Formula & Symmetry & Functional & Result \\
\hline
CdZnTe2 & R3m & LDA & volume of the conventional unit cell (hexagonal axes) 360.4 Å³; number of formula units Z 3 \\
La4NiPt3Si4 & C2 & PBEsol & unit cell volume (24 atoms) 506.9 Å³; volume per atom 21.12 Å³ \\
Ag2PS3 & P21/c & r2SCAN+rVV10 & unit cell volume (72 atoms) 1484 Å³ \\
YPtGa2 & Cmcm & r2SCAN & conventional cell volume 293.1 Å³; number of atoms in the cell 16 \\
Cd2In3GaO8 & R-3m & PBEsol & unit cell volume (hexagonal axes, 42 atoms) 555.3 Å³; volume per atom 13.22 Å³ \\
LuInO2F2 & Pc & r2SCAN+D4 & cell volume 155.0 Å³; number of formula units Z 2 \\
rock-salt YAs & Fm-3m & r2SCAN & volume of the unit cell 197.7 Å³; number of formula units Z 4; volume per atom 24.71 Å³ \\
Pb2GeSiO8 & Cmm2 & PBEsol & unit cell volume 266.8 Å³; number of atoms in the cell 24 \\
Ba6As2NBr3 & C2/m & r2SCAN+rVV10 & cell volume V (24 atoms) 839.3 Å³; volume per atom 34.97 Å³ \\
TiOSCl6 & P-1 & r2SCAN+U+rVV10 & unit cell volume 436.5 Å³; number of atoms in the cell 18 \\
La2Ir4GaSi3 & P-4m2 & r2SCAN & unit cell volume (10 atoms) 178.4 Å³ \\
Ge2Si3 & R-3m & PBEsol & volume of the unit cell (hexagonal axes) 630.1 Å³; number of formula units Z 6 \\